{"formula": "HfSnO₄", "sg": "Cmmm, no. 65", "xc": "GGA-PBE", "unit-cell volume (12 atoms) [Å³]": 152.0}
{"formula": "Au₂AgSn", "sg": "Cmcm, no. 63", "xc": "PET-MAD-S 1.6 (machine-learned potential)", "cell volume (16 atoms) [Å³]": 312.3}
{"formula": "Hf2TaSe6", "sg": "C2/m", "xc": "r2SCAN+rVV10", "conventional cell volume [Å³]": 442.3, "number of formula units Z": 2, "volume per atom [Å³]": 24.57}
{"formula": "CrCuAu6", "sg": "P4/mmm", "xc": "r²SCAN", "volume of the conventional unit cell (8 atoms) [Å³]": 132.7}
{"formula": "Hf₂ZnN", "sg": "C2/m, no. 12", "xc": "HSE", "cell volume [Å³]": 124.7, "number of atoms in the cell": 8}
{"formula": "BeZnSi2P4", "sg": "I-4", "xc": "HSE", "unit-cell volume (16 atoms) [Å³]": 284.8}
{"formula": "Sr2HfTiO6", "sg": "P21/c", "xc": "r²SCAN", "volume of the unit cell [Å³]": 255.2, "number of atoms in the cell": 20}
{"formula": "Si", "xc": "LDA", "unit cell volume (8 atoms) [Å³]": 157.6, "volume per atom [Å³]": 19.70}
{"formula": "In₂GaAlS₆", "sg": "R3, no. 146", "xc": "GGA-PBEsol", "conventional cell volume (hexagonal axes) [Å³]": 586.7, "number of atoms in the cell": 30}
{"formula": "CaAg₈Mg₁₅Ga₈Te₃₂", "sg": "I4̄, no. 82", "xc": "HSEsol", "volume of the conventional unit cell (128 atoms) [Å³]": 4056}
{"formula": "SrCaZr2O6", "sg": "P4/mmm", "xc": "rigid-ion Morse (force field)", "volume of the conventional unit cell [Å³]": 142.0, "number of formula units Z": 1}
{"formula": "Ta₃Nb₃Au", "sg": "P1̄, no. 2", "xc": "r²SCAN", "unit cell volume (14 atoms) [Å³]": 249.1}